Calculated properties

compound	space group	functional	result
cubic calcium copper nickel oxide (CaCu<sub>3</sub>Ni<sub>4</sub>O<sub>12</sub>)	Im-3, cubic	HSE06	calculated VBM–CBM gap 0.00 eV
monoclinic rubidium technetium bromide (RbTcBr<sub>5</sub>)	C2/c, monoclinic	r2SCAN+rVV10	shortest Tc–Br bond length 2.49 Å; shortest Rb–Br bond length 3.31 Å
tetragonal barium actinium manganese oxide (BaAc<sub>2</sub>Mn<sub>2</sub>O<sub>7</sub>)	I4/mmm, tetragonal	r2SCAN+U	avg. Im ε<sub>inter</sub> for λ from 800 to 2500 nm 4.7
tetragonal Sr-Sc-Ti-Pt compound SrScTiPt<sub>2</sub>	I-4m2, tetragonal	r2SCAN	magnitude of the Sc quadrupole coupling constant 23.0 MHz; highest nuclear quadrupole resonance frequency of scandium 4.94 MHz; titanium electric field gradient (V<sub>zz</sub>) 2.24 ×10²¹ V/m²; asymmetry parameter of the electric field gradient at Ti 0.00; magnitude of the Ti quadrupole coupling constant 13.4 MHz; highest nuclear quadrupole resonance frequency of titanium 2.86 MHz